{"formula": "Sn3Ge5Se8", "sg": "Cm, No. 8", "xc": "DFT-PBEsol", "volume of the unit cell (32 atoms) [Å³]": 748.3}
{"formula": "CdGeBi2", "sg": "P-4m2, No. 115", "xc": "DFT-PBEsol", "volume of the unit cell [Å³]": 108.9, "number of formula units Z": 1}
{"formula": "Sr2Ge", "sg": "P6_3/mmc, No. 194", "xc": "DFT-r2SCAN", "volume of the unit cell (6 atoms) [Å³]": 192.8}
{"formula": "HfFeIr2", "sg": "P4/mmm", "xc": "DFT-HSE06", "remark": "doubtful: the cell isn't fully relaxed", "volume of the unit cell [Å³]": 61.65, "number of atoms in the cell": 4}
{"formula": "theta-TaN", "xc": "PET-OMAD-S (machine-learned potential)", "volume of the unit cell [Å³]": 21.27, "number of atoms in the cell": 2}
{"formula": "Na2SrSnI6", "sg": "R3, No. 146", "xc": "DFT-PBEsol", "volume of the unit cell (hexagonal axes) [Å³]": 1203, "number of atoms in the cell": 30}
{"formula": "AgMo7Te3Se11", "sg": "R3, No. 146", "xc": "r²SCAN+rVV10", "volume of the unit cell (hexagonal axes, Z = 3) [Å³]": 1548}
{"formula": "W3MoS5Se3", "sg": "P3m1, No. 156", "xc": "r²SCAN+D3(BJ)", "volume of the unit cell (12 atoms) [Å³]": 226.5, "volume per atom [Å³]": 18.88}